First-principles data

r2SCAN meta-GGA predicts that CrMn2Ru5 (Cm) has a shear modulus μ of 109 GPa, a Young modulus of 279 GPa, a Poisson's ratio of 0.28, a density of 10.3 g/cm^3, a bulk modulus B of 207 GPa and a universal anisotropy of 0.22.

r2SCAN meta-GGA gives orthorhombic Ba3Ge4Mg4 (Immm, orthorhombic) a shear modulus μ of 33.0 GPa, a Young modulus of 79.2 GPa, a Poisson's ratio of 0.20, a density of 4.55 g/cm^3, a bulk modulus B of 43.5 GPa and a universal anisotropy of 0.15.

r2SCAN+U gives tetragonal manganese(II) tantalate (MnTa2O6) (P4_2/mnm, tetragonal) a shear modulus μ of 88.8 GPa, a Young modulus of 231 GPa, a Poisson's ratio of 0.30, a density of 8.00 g/cm^3, a bulk modulus B of 194 GPa and a universal anisotropy of 1.3. In the lab, MnTa2O6 (columbite, Pbcn) shows a density of 8.02 g/cm³ (X-ray density).

r2SCAN meta-GGA gives tetragonal CuPd3 (I4/mmm, tetragonal) a shear modulus μ of 51.0 GPa, a Young modulus of 140 GPa, a Poisson's ratio of 0.37, a density of 11.2 g/cm^3, a bulk modulus B of 178 GPa and a universal anisotropy of 1.9.

r2SCAN+U gives tetragonal MnNbO6Sr2 (I4/m, tetragonal) a shear modulus μ of 79.7 GPa, a Young modulus of 204 GPa, a Poisson's ratio of 0.28, a density of 5.57 g/cm^3, a bulk modulus B of 156 GPa and a universal anisotropy of 0.18.

r2SCAN+rVV10 gives orthorhombic BiLa3Sb2 (Immm, orthorhombic) a shear modulus μ of 32.5 GPa, a Young modulus of 81.6 GPa, a Poisson's ratio of 0.26, a density of 6.81 g/cm^3, a bulk modulus B of 55.8 GPa and a universal anisotropy of 1.5.

r2SCAN meta-GGA predicts that Hf6RuSb2 (P-62m) has a shear modulus μ of 66.4 GPa, a Young modulus of 171 GPa, a Poisson's ratio of 0.29, a density of 12.5 g/cm^3, a bulk modulus B of 133 GPa and a universal anisotropy of 0.27.

r2SCAN meta-GGA gives tetragonal AgAu2O4 (I4_1/a, tetragonal) a shear modulus μ of 43.7 GPa, a Young modulus of 116 GPa, a Poisson's ratio of 0.32, a density of 10.3 g/cm^3, a bulk modulus B of 109 GPa and a universal anisotropy of 0.36.

r2SCAN meta-GGA gives rhombohedral As6KTe2Th3Y4 (R-3m, rhombohedral) a shear modulus μ of 40 GPa and a Young modulus of 100 GPa.

r2SCAN+rVV10 gives orthorhombic ammonium pentazolate (NH4N5) (Pcca, orthorhombic) a shear modulus μ of 7.9 GPa, a Young modulus of 21.4 GPa, a Poisson's ratio of 0.35, a density of 1.63 g/cm^3, a bulk modulus B of 18.6 GPa and a universal anisotropy of 2.8. Measurements on NH4N5 (solid) find a density of 1.486 g/cm³.

r2SCAN+U gives rhombohedral BiNi2O6Sc (R3, rhombohedral) a shear modulus μ of 79 GPa and a Young modulus of 205 GPa.

r2SCAN+U predicts that NaSr5Ni5O15 (C2) has a shear modulus μ of 54 GPa and a Young modulus of 139 GPa.

r2SCAN meta-GGA predicts that monoclinic C2Hf4O (C2/m, monoclinic) has a shear modulus μ of 121 GPa, a Young modulus of 301 GPa, a Poisson's ratio of 0.24, a density of 12.9 g/cm^3, a bulk modulus B of 192 GPa and a universal anisotropy of 0.58.

r2SCAN meta-GGA gives SrPdSn6 (Amm2) a shear modulus μ of 16.3 GPa, a Young modulus of 43.6 GPa, a Poisson's ratio of 0.34, a density of 7.00 g/cm^3, a bulk modulus B of 44.0 GPa and a universal anisotropy of 1.1.

r2SCAN meta-GGA gives hexagonal NTi2Zn (P6_3/mmc, hexagonal) a shear modulus μ of 103 GPa and a Young modulus of 252 GPa.

r2SCAN meta-GGA predicts that tetragonal Hf2MoRu (P4/mmm, tetragonal) has a shear modulus μ of 82.0 GPa, a Young modulus of 215 GPa, a Poisson's ratio of 0.31, a density of 13.2 g/cm^3, a bulk modulus B of 188 GPa and a universal anisotropy of 0.05.

r2SCAN meta-GGA predicts that orthorhombic B6CaTa2 (Immm, orthorhombic) has a shear modulus μ of 156 GPa and a Young modulus of 375 GPa.

r2SCAN meta-GGA gives cubic Co2Nb3Si (Fd-3m, cubic) a shear modulus μ of 61.3 GPa, a Young modulus of 167 GPa, a Poisson's ratio of 0.36, a density of 8.16 g/cm^3, a bulk modulus B of 203 GPa and a universal anisotropy of 0.11.

r2SCAN+rVV10 gives tetragonal CuGaHg2Te4 (I-4, tetragonal) a shear modulus μ of 19.1 GPa, a Young modulus of 50.9 GPa, a Poisson's ratio of 0.33, a density of 7.11 g/cm^3, a bulk modulus B of 49.7 GPa and a universal anisotropy of 0.93.

r2SCAN meta-GGA gives monoclinic As2CuO7Zn (P2_1/c, monoclinic) a shear modulus μ of 41.7 GPa, a Young modulus of 111 GPa, a Poisson's ratio of 0.33, a density of 4.89 g/cm^3, a bulk modulus B of 95.9 GPa and a universal anisotropy of 1.1.

r2SCAN+rVV10 gives triclinic AsAuSe4 (P-1, triclinic) a shear modulus μ of 8.5 GPa, a Young modulus of 21.9 GPa, a Poisson's ratio of 0.28, a density of 5.60 g/cm^3, a bulk modulus B of 12.5 GPa and a universal anisotropy of 6.7.

r2SCAN meta-GGA gives TiRuRhAl (F-43m) a shear modulus μ of 135 GPa, a Young modulus of 337 GPa, a Poisson's ratio of 0.25, a density of 8.37 g/cm^3, a bulk modulus B of 227 GPa and a universal anisotropy of 0.03.

r2SCAN meta-GGA predicts that GdMnSi (P4/nmm) has a shear modulus μ of 59.6 GPa, a Young modulus of 143 GPa, a Poisson's ratio of 0.20, a density of 6.74 g/cm^3, a bulk modulus B of 79.5 GPa and a universal anisotropy of 0.12.

r2SCAN meta-GGA gives tetragonal CrMn31N32 (I4/mmm, tetragonal) a shear modulus μ of 128 GPa and a Young modulus of 318 GPa.